Calculated properties

Formula & Symmetry & Method & Lowest q = 0 optical phonon frequency ν$_{opt}$ (minus sign if imaginary) [cm⁻¹] \\
\hline
ordered AlP$_{0.4}$As$_{0.6}$ & I$\bar{4}$m2 & vdW-DF2 & 78.79 \\
Al1 Ga1 In2 Sb4 & R3m & DFT (PBEsol) & 28.75 \\